Y3BiO3 (yttrium bismuth oxide) (space group C2/m) | r2SCAN + SOC (remark: The undoped crystal's own electrons and holes change the coefficient by 10 μV/K or more up to 10¹⁹ per cm³ at 600 K and up to 10¹⁹ at 900 K, and the second set's often at heavier doping and lower temperature too. Those values hang on the gap, and on giving electrons and holes the same relaxation time. r2SCAN usually makes a gap too narrow. HSE06 gives these bands a gap of 0.70 eV) | intrinsic conductivity per unit relaxation time (σ/τ) along the best-conducting principal axis at room temperature 0.0036 ×10¹⁸ per Ω m s | intrinsic conductivity per unit relaxation time (σ/τ) along the best-conducting principal axis at T = 600 K 0.82 ×10¹⁸ per Ω m s | intrinsic conductivity per unit relaxation time (σ/τ) along the best-conducting principal axis at T = 900 K 5.8 ×10¹⁸ per Ω m s | intrinsic conductivity per relaxation time σ/τ at room temperature along the second most conductive axis 0.00038 ×10¹⁸ per Ω m s | intrinsic conductivity per relaxation time σ/τ at 600 K along the second most conductive axis 0.064 ×10¹⁸ per Ω m s | intrinsic conductivity per relaxation time σ/τ at 900 K along the second most conductive axis 0.38 ×10¹⁸ per Ω m s